| crystal | symmetry | case | functional | result |
|---|---|---|---|---|
| RhMnCaP2 | #119 | - | DFT-HSE06 | calculated bandgap energy 0.00 eV |
| Cu2Ti | #63 | copper 2p core state, reference: copper, in space group 225 | DFT-r2SCAN | electron binding energy with the Fermi level taken as zero 933.48 eV; binding energy shift ΔEB 0.78 eV; core-level binding energy shift due to initial-state effects 0.97 eV; BE shift due to core-hole screening -0.19 eV |
| GaAuMg6 | #139 | - | DFT-r2SCAN | spectral width of the hyperbolic regime 0.00 eV; average imaginary part of the interband relative permittivity (800–2500 nm) 63 |
| Sn4Pt3NiLa2 | #115 | - | DFT-r2SCAN | electronic density of states N(EF) with SO coupling 0.57 per eV per atom |